When Sn on As's site in Ti2RhIrAs2 (Pm) (site 1b at 0.62 0.5 0.38) is calculated with r2SCAN with HSE06 band edges, the transition level above valence band (0/-1) is 0.02 eV and the transition level below conduction band (0/-1) is 1.71 eV.
When Ba4Mn3O12Ti (R-3m) (temp. 600 K) is calculated with r2SCAN+U, the lattice thermal conductivity within one 100 nm grain (a) is 2.2 W/(m K), the lattice thermal conductivity within one 100 nm grain (b) is 2.2 W/(m K) and the lattice thermal conductivity within one 100 nm grain (c) is 2.9 W/(m K).
When cubic BeS(110) covered by cubic YPt3(110) is calculated with r2SCAN+rVV10 (remark: this method failed a lab check: work of separation), the work of separation is 1.71 J/m².
We ran DFT (r2SCAN) on CoCrFeGe (Imm2) and found that its largest spin moment within a sphere is 2.34 μB.